DFT results

We ran MACE-MPA-0 (machine-learned potential) on hexagonal NaNbO₂ [P6̄m2, no. 187] and found that its unit cell volume is 46.87 Å³ and its number of atoms in the cell is 4.

When orthorhombic RuNbO₄ [Cmmm, no. 65] is calculated with GGA-PBEsol, the unit cell volume is 132.4 Å³, the number of formula units Z is 2 and the volume per atom is 11.03 Å³.

We ran LDA on rhombohedral GeSn₃C₆ [R3m, no. 160] and found that its unit cell volume (hexagonal axes) is 372.8 Å³ and its number of formula units Z is 3.

We ran r²SCAN+rVV10 on monoclinic GdCCl [C2/m, no. 12] and found that its cell volume V (12 atoms) is 243.8 Å³.

We ran LAK on cubic MgTaCo₂ [Fm3̄m, no. 225] and found that its volume of the conventional unit cell is 226.7 Å³ and its number of formula units Z is 4.

When tetragonal NaPoSe₂ [I4₁/amd, no. 141] is calculated with GGA-PBEsol, the volume of the unit cell (Z = 4) is 422.9 Å³.

When triclinic La₁₁CuIn₈Ga₁₂O₄₈ [P1, no. 1] is calculated with r²SCANh, the unit cell volume (Z = 1) is 1080 Å³.

When monoclinic Pd₃Co₂In₂ [C2/m, no. 12] is calculated with PET-OMat-S (machine-learned potential), the conventional cell volume (14 atoms) is 219.1 Å³.

When monoclinic In₂Ga₂N₃As [Cm, no. 8] is calculated with HSE06, the unit cell volume is 255.3 Å³ and the number of formula units Z is 2.

When Sc4GeTe3 [Cmmm] is calculated with r²SCAN, the conventional cell volume (16 atoms) is 391.7 Å³.

When elpasolite Cs₂AgScBr₆ is calculated with SevenNet-l3i5 (machine-learned potential), the volume of the conventional unit cell is 1390 Å³, the number of formula units Z is 4 and the volume per atom is 34.76 Å³.

We ran r²SCAN+D3(BJ) on cubic LaAlO3 [Pm-3m] and found that its volume of the unit cell is 53.66 Å³ and its number of formula units Z is 1.

When monoclinic Ba₂Ru₃O₈ [C2/m, no. 12] is calculated with r²SCAN, the unit-cell volume is 384.4 Å³ and the number of atoms in the cell is 26.

We ran r²SCAN on LiAg [R-3m] and found that its unit cell volume (hexagonal axes, 6 atoms) is 97.51 Å³.

When orthorhombic PbHfO₃ (lead hafnium oxide) [Amm2, no. 38] is calculated with GGA-PBEsol, the volume of the unit cell is 141.8 Å³ and the number of atoms in the cell is 10.

We ran r²SCAN on trigonal Li₃YBi₂ [P3̄m1, no. 164] and found that its unit cell volume (Z = 1) is 136.4 Å³.

We ran r²SCAN+U on tetragonal Sr₂NiSbO₆ [I4/m, no. 87] and found that its cell volume is 243.2 Å³ and its number of formula units Z is 2.

We ran PBE0 on tetragonal CuAgGa₂Se₄ [I4̄, no. 82] and found that its cell volume V is 375.8 Å³ and its number of formula units Z is 2.

When rhombohedral LaYBi₂ [R3̄m, no. 166] is calculated with HSE12, the volume of the unit cell (hexagonal axes) is 406.3 Å³ and the number of atoms in the cell is 12.

When hexagonal TiGe [P6₃/mmc, no. 194] is calculated with PW91, the cell volume V (Z = 2) is 86.44 Å³ and the volume per atom is 21.61 Å³.

We ran r²SCAN on orthorhombic V₃CoB₂ [Amm2, no. 38] and found that its unit cell volume is 120.8 Å³ and its number of atoms in the cell is 12.

When hexagonal BaHgPb [P6̄m2, no. 187] is calculated with r²SCAN, the unit cell volume is 202.7 Å³ and the number of atoms in the cell is 6.

We ran GGA-PBEsol on GdYPt2Pb2 [R3m] and found that its conventional cell volume (hexagonal axes, Z = 3) is 445.9 Å³ and its volume per atom is 24.77 Å³.

When alpha-tin(II) oxide [P4/nmm, no. 129] is calculated with r²SCAN+rVV10, the unit cell volume (Z = 2) is 67.64 Å³.